Calculated properties

We ran r2SCAN+rVV10 on LaAgSb (space group P63/mmc) and found that its electronic density of states at the Fermi level N(E$_{F}$) is 0.081 per eV per atom.

When cubic Sr$_{2}$AlVO$_{6}$ (space group Fm$\bar{3}$m) is calculated with r²SCAN, the static dielectric constant ε$_{0}$ is 40.5.

When orthorhombic HCl (space group Cmc2$_{1}$) is calculated with r2SCAN+rVV10, the conduction-band effective mass along c is 0.41 mₑ, the electron effective mass along b is 0.44 mₑ and the electron m* (∥ a) is 0.61 mₑ.

When monoclinic GdHfTaO$_{6}$ (space group P2$_{1}$/c) is calculated with HSE06, the calculated direct gap E$_{g}$^dir is 6.01 eV.

When hexagonal ordered TiZnGa$_{0.5}$Al$_{0.5}$ (space group P$\bar{6}$m2) is calculated with r²SCAN, the electronic density of states at the Fermi level N(E$_{F}$) is 0.35 per eV per atom.

When the (10-11) surface of Zr2SnN (space group P63/mmc) is calculated with r²SCAN, the γ$_{surf}$ is 1.43 J/m^2.

We ran PBEsol on HSE06 bands + spin-orbit coupling on tetragonal BeCdO$_{2}$ (space group I$\bar{4}$2d) (uniaxial [100] strain of -1%) and found that its electron mobility averaged over all directions at 300 K is 118.2 cm² V⁻¹ s⁻¹, its electron mobility parallel to the applied stress at 300 K is 129.7 cm² V⁻¹ s⁻¹ and its mean transverse electron mobility (⊥ to the loading axis, 300 K) is 112.5 cm² V⁻¹ s⁻¹.

When tetragonal Rh$_{2}$VSn (space group I4/mmm) is calculated with vdW-DF2, the a-axis length is 4.207 Å and the lattice parameter c is 7.539 Å. When it is measured, a = 4.062, c = 7.291 Å (tetragonally distorted Heusler).

We ran PBEsol+SOC on cubic ordered Ba$_{0.5}$Sr$_{0.5}$FeC$_{3}$ (space group Fm$\bar{3}$m) and found that its total magnetic moment per atom is 0.48 μ_B/atom.

We ran r2SCAN+rVV10 with HSE06 band edges on Sb on Te's site in TeO2 (space group C2/c) (in the growth that favours it most) and found that its defect formation energy at the valence band maximum (q = +1) is 0.92 eV, its defect formation energy at the valence band maximum (q = 0) is 1.44 eV and its defect formation energy at the valence band maximum (q = -1) is 2.57 eV.

We ran r²SCAN on trigonal Mg$_{2}$Pd$_{3}$Ag (space group P$\bar{3}$m1) (remark: elastically unstable) and found that its C$_{11}$ is 180 GPa, its C$_{12}$ is 102 GPa, its C$_{13}$ is 68.6 GPa, its C$_{33}$ is 216 GPa, its C$_{44}$ is 18.5 GPa and its C$_{14}$ is -38.0 GPa.

We ran r²SCAN on rhombohedral YCmO$_{4}$ (space group R$\bar{3}$m) and found that its volume-specific absorption cross-section σ$_{abs}$/V of a small sphere in H₂O (400–700 nm) is 20 μm²/μm³ and its volume-specific absorption cross-section σ$_{abs}$/V of a small sphere in H₂O (700–1350 nm) is 13 μm²/μm³.

We ran r²SCAN on Mn2IrCo2CuAl2 (space group I222) (remark: doubtful: it includes the strain energy of another functional's geometry) and found that its formation enthalpy is -0.46 eV per atom.

When HfRuIrAl (space group F-43m) (+2% uniaxial strain along [111]) is calculated with MACE-MPA-0 (machine-learned potential) (remark: without LO-TO splitting), the highest phonon wavenumber at q = 0 (without LO–TO splitting) is 290 cm^-1.

When a (11$\bar{2}$0)-oriented surface of trigonal Cs$_{2}$PbF$_{6}$ (space group P$\bar{3}$m1) (12.8 Å thick layer) is calculated with PET-MAD-S 1.6+D3(BJ) (machine-learned potential), the γ$_{surf}$ is 0.42 J/m^2.

When a neutral Se vacancy in 1T-VSe2 (space group P-3m1) (Se-rich) is calculated with r2SCAN+rVV10, the formation energy is 0.98 eV.

We ran r²SCAN on tetragonal Y$_{2}$MgSn$_{9}$ (space group P4/mmm) and found that its electronic density of states at the Fermi level N(E$_{F}$) is 0.44 per eV per atom.

When monoclinic Cs$_{2}$Cu$_{3}$InF$_{12}$ (space group C2/m) is calculated with r²SCAN, the mean atomic volume is 15.8 Å3/atom.

When a neutral tin interstitial (Sn$_{i}$) in monoclinic CuSnSbSe$_{3}$ (space group P2$_{1}$/m) (24-atom host supercell, chemical potentials taken from the elemental phases) is calculated with r2SCAN+SOC (remark: doubtful: it includes the strain energy of another functional's geometry), the formation energy is 1.12 eV.

We ran r²SCAN on CaMg2Al2N4 (space group Cm) (at 300 K) and found that its lattice thermal conductivity (k$_{L}$) is 13 W/mK, its lattice thermal conductivity without isotope scattering is 13 W/mK, its lattice thermal conductivity κ$_{L}$ for 100 nm grains is 8.6 W/mK, its lattice component of thermal diffusivity is 5.4 mm²/s, its constant-volume heat capacity is 2.43 MJ/(m³ K) and its heat-capacity-weighted anharmonic phonon linewidth as a percentage of frequency is 0.99.

When orthorhombic NaNd$_{4}$N$_{2}$I$_{7}$ (space group Pna2$_{1}$) is calculated with r2SCAN+rVV10, the closest Nd–N contact distance is 2.30 Å, the closest Na–I contact distance is 3.02 Å and the closest Nd–I contact distance is 3.11 Å.

When orthorhombic AgZnInTe$_{3}$ (space group C222) is calculated with r²SCAN, the formation enthalpy is -0.42 eV per atom.

When elpasolite Rb$_{2}$NaCuF$_{6}$ is calculated with r2SCAN+U, the mean atomic volume is 14.6 Å3/atom.

We ran r2SCAN+U+rVV10 on trigonal TlAgMn$_{2}$Br$_{8}$ (space group P$\bar{3}$) and found that its size of the spin moment per silver atom with spin-orbit interaction included is 0.36 μB, its size of the spin moment per manganese atom with spin-orbit interaction included is 4.26 μB and its net μ$_{spin}$ (SOC) is 8.03 μB per formula unit.